Calculated properties

HSE06 run on Si-I, nearest-neighbor Al_{Si}–C_{i} pair (remark: Al_Si–C_i can rearrange into a lower defect; shallow levels aren't counted) finished: lowest stable charge = -1 e
HSE06 run on anatase (TiO2), nearest-neighbor Nb_{Ti}–Y_{Ti} pair (remark: shallow levels aren't counted) finished: lowest stable charge = 0 e
HSE06 run on sapphire (Al2O3), C_{Al} (remark: the host may rearrange around C_Al(-3); shallow levels aren't counted) finished: lowest stable charge = -3 e
HSE06 run on zinc-blende SiGe (F-43m), C on Si's site next to a vacancy of Ge, an ordered alloy (remark: C_Si–v_Ge(-2) can rearrange into a lower defect; shallow levels aren't counted) finished: lowest stable charge = -2 e
HSE06 run on β-Si3N4 (P63/m), nearest-neighbor P_{Si}–H_{i} pair (remark: some electrons of P_Si–H_i(-4) may be the host's own; P_Si–H_i(-4) may not be converged; shallow levels aren't counted) finished: lowest stable charge = -4 e
HSE06 run on monoclinic HfO2, nearest-neighbor Al_{Hf}–Y_{Hf} pair (remark: shallow levels aren't counted) finished: lowest stable charge = -2 e
HSE06 run on Si2N2O (Cmc21), nearest-neighbor F_{O}–N_{O} pair (remark: F_O–N_O(-2) has rearranged away from the named sites; shallow levels aren't counted) finished: lowest stable charge = -2 e